Bi3Fe3O12PbTi (#1), neutral Bi vacancy (V_Bi) (site 2 of 3), simulation box of 40 atoms by r2SCAN+rVV10 (remark: not the ground state) → cell spin magnetic moment 27 μ_B, maximum local spin moment 3.809 μ_B
MgRa2Sb2 (#72), Ge replacing Sb (Ge_Sb), sublattice concentration 1/12 by r2SCAN+rVV10 → cell spin magnetic moment 1 μ_B, maximum local spin moment 0.331 μ_B
FeLa2LiO6 (#148), Te replacing Fe (Te_Fe), sublattice concentration 1/4 by TASK (remark: not the ground state) → cell spin magnetic moment 10 μ_B, maximum local spin moment 3.069 μ_B
O6ScY3 (#148), K replacing Sc (K_Sc) (site 1 of 2), sublattice concentration 1/4 by r2SCAN+D3(BJ) → cell spin magnetic moment 2 μ_B, maximum local spin moment 0.228 μ_B
Sc4In3N7 (Imm2), neutral H interstitial, 28-atom cell by DFT-PBEsol (remark: doubtful) → cell spin magnetic moment 0.189 μ_B, maximum local spin moment 0.019 μ_B
CaPS3 (P21/c), I substituting for S (site 3 of 3), 1 in 24 by DFT-r2SCAN → cell spin magnetic moment 1 μ_B, maximum local spin moment 0.231 μ_B
AsGa2InN2 (#156), neutral Ga vacancy (V_Ga) (next to 4 As), simulation box of 48 atoms by DFT (LDA) (remark: doubtful) → cell spin magnetic moment 0.332 μ_B, maximum local spin moment 0.033 μ_B
B20 CoSi (P213), Cu substituting for Si, 1 in 16 by r2SCAN+rVV10 (remark: doubtful: the moment doesn't fit the electron count, so bands are partly filled on this k-mesh) → cell spin magnetic moment 3.842 μ_B, maximum local spin moment 0.561 μ_B
scheelite-type barium molybdate(VI), Co replacing Mo (Co_Mo), sublattice concentration 1/4 by r2SCAN+rVV10 → cell spin magnetic moment 3 μ_B, maximum local spin moment 1.690 μ_B
KAuCl2 (P63/mmc), Te substituting for Cl, 1 in 16 by DFT-r2SCAN → cell spin magnetic moment 1.001 μ_B, maximum local spin moment 0.416 μ_B
Cu2GaMnSe4 (#121), Ge replacing Ga (Ge_Ga), sublattice concentration 1/4 by HSE03 → cell spin magnetic moment 17 μ_B, maximum local spin moment 4.334 μ_B